Simulation summary

Crystal; Space group; Case; Functional; Remark; Result
Sr2NiPt4Ga3; P-4m2; -; r²SCAN; -; "resistivity × MFP, worst axis 29.8 ×10⁻¹⁶ Ω m²; current spin polarization 33 %"
Cs2PdCl2F2; Cmmm; -; r2SCAN with spin–orbit coupling; -; "magnitude of the valence-band spin splitting 0.00 meV; k-linear spin-splitting coefficient of the valence band 0.00 eV Å; conduction band spin-splitting energy 0.00 meV; linear spin-splitting coefficient of the conduction band 0.00 eV Å"
SrAuCuSi2; I-4m2; -; HSE06; -; "density of electronic states g(E) within roughly 0.2 eV on either side of the Fermi level 0.264 states/eV per atom; VRH shear modulus G 52.52 GPa; polycrystalline Young's modulus (Hill) 132.1 GPa; elastic stiffness coefficient c11 159.9 GPa; elastic stiffness coefficient c12 31.16 GPa; elastic stiffness coefficient c13 68.76 GPa"
C12H12F4O8Zn; P-1; -; r2SCAN with spin–orbit coupling; -; "magnitude of the valence-band spin splitting 0.00 meV; k-linear spin-splitting coefficient of the valence band 0.00 eV Å; conduction band spin-splitting energy 0.00 meV; linear spin-splitting coefficient of the conduction band 0.00 eV Å"
Mg2Rh; I4/mcm; -; TPSS; -; V/N 19 Å³/atom
BaSrCu2O4; Amm2; -; r²SCAN; -; "root mean square displacement (RMSD) of Ba along the crystallographic a axis at 298 K 0.079 Å; r.m.s. amplitude of vibration of barium parallel to the b axis at 298 K 0.084 Å; rms displacement of Ba along c at 298 K 0.080 Å; root mean square displacement (RMSD) of Sr along the crystallographic a axis at 298 K 0.092 Å; r.m.s. amplitude of vibration of strontium parallel to the b axis at 298 K 0.096 Å; rms displacement of Sr along c at 298 K 0.085 Å"
HfVSi; P4/nmm; -; r²SCAN; -; "hafnium phonon band centre 132 cm⁻¹; vanadium phonon band centre 254 cm⁻¹; silicon phonon band centre 350 cm⁻¹"
a-Hf0.54La0.46O1.4N0.247; -; -; r2SCAN+rVV10; a learned potential made the glass; "mass per unit volume 7.909 g/cm^3; modulus of elasticity in tension 108.703 GPa; average coordination number of the cations 6.317; average bond distance 2.301 Å; E_form -3.418 eV/atom"
Ba2MnCrO6; C2/m; -; r2SCAN+U; -; electron effective mass 4.80 m_0
Ag2CdZn3Ga2S8; P1; Ga vacancy, site 1a at 0.49 0.34 1.0; r2SCAN with HSE06 band edges; -; "zero-phonon energy for electron capture at a centre of charge 0 1.60 eV; reorganisation energy λ for electron capture by a centre of charge 0 0.19 eV; photoluminescence peak energy for radiative recombination of a conduction-band electron with the defect in charge state 0 1.42 eV; luminescence band width at room temperature for capture of an electron by the defect with charge 0 0.23 eV"
amorphous 27.3Ga2O3·24.2In2O3·48.5ZnO; -; -; r2SCAN+rVV10; a learned potential made the glass; volumetric mass density 5.81 g/cm^3
Ba2P; Fm-3m; -; LDA; -; lowest zone-centre optic mode frequency (negative when imaginary) 76.62 cm⁻¹
Mn6S3SeTe2; Cm; -; PBEsol; -; "crystal density 4.309 g/cm^3; average distance from each atom to its closest neighbor 2.456 Å; unit cell dimension a 15.17 Å; cell parameter along the b axis 4.082 Å; c lattice constant 9.814 Å; conventional-cell β 105.5 deg"
Li3TaO4; I-42m; -; PET-OMat-S (machine-learned potential); -; lowest zone-centre optic mode frequency (negative when imaginary) 241.2 cm⁻¹
Cd5STe2Se2; P1; -; SCAN; doubtful: it includes the strain energy of another functional's geometry; enthalpy of formation -0.6 eV/atom
Rb3Re2OBr10; I4/mmm; -; r2SCAN+rVV10; -; electron effective mass 16.00 m_0
Ti2ReIr; P4/mmm; -; r2SCAN+DMFT at 600 K with a fixed double counting, paramagnetic; -; "DMFT gap in the paramagnetic phase 0.0 eV; m*/m_DFT from DMFT 1.05; DMFT Sommerfeld coefficient per mole of formula units 2.5 mJ/(mol K²); largest equal-time local moment along one axis in DMFT 1.54 Bohr magnetons; largest PM-state long-lived site magnetic moment along one axis calculated with DMFT 0.05 Bohr magnetons"
Mg2ScZn; F-43m; neutral point defect V_Mg (next to 4 Mg and 4 Zn), supercell of 32 atoms; mTASK; -; density of electronic states g(E) within roughly 0.4 eV on either side of the Fermi level 0.333 states/eV per atom
LaNb2Ir2; I4/mmm; -; r²SCAN; -; resistivity × MFP, worst axis 20.6 ×10⁻¹⁶ Ω m²
AgMo6Te6; C2/m; (20-1) surface, ending in Te over Te and Mo; r2SCAN+rVV10; -; surface formation energy 0.2 J/m^2
layered perovskite BaLa2In2O7; -; point defect Mg_La, defect formation energy minimized over growth conditions; r2SCAN with HSE06 band edges; further charges may be stable; defect formation energy E^f for a mid-gap Fermi level 0.90 eV
Li2MgBr4; Cmmm; point defect V_Li; r2SCAN with HSE06 band edges; further charges may be stable; "zero-phonon energy for electron capture at a centre of charge 0 4.41 eV; reorganisation energy λ for electron capture by a centre of charge 0 1.73 eV; mean phonon energy Eph for capture of an electron by the 0 charge state 22 meV; lower limit of the Huang-Rhys parameter for electron capture at q = 0 77.0; classical activation energy for non-radiative electron capture by a centre of charge 0 1.03 eV; photoluminescence peak energy for radiative recombination of a conduction-band electron with the defect in charge state 0 2.68 eV"
junction between β-In0.5Al1.5O3 and β-Ga1.25Al0.75O3, (−201) orientation, at the in-plane lattice constant of β-In0.5Al1.5O3; -; -; a dielectric-dependent hybrid with spin–orbit coupling; -; "conduction-band offset (β-Ga1.25Al0.75O3 minus β-In0.5Al1.5O3) -0.445 eV; calculated band gap Eg of β-In0.5Al1.5O3 6.111 eV; calculated band gap Eg of β-Ga1.25Al0.75O3 5.675 eV"
ScAsS3; Pnma; -; r2SCAN+rVV10; -; bulk modulus −V(∂P/∂V) 24.8 GPa